* ZnCdS2 (space group Pmc21, #26), Cd vacancy: r²SCAN with HSE06 band edges (remark: further charges may be stable) unpaired electron count at charge +2 0.00, unpaired electron count at charge -1 1, unpaired electron count at charge -2 0.00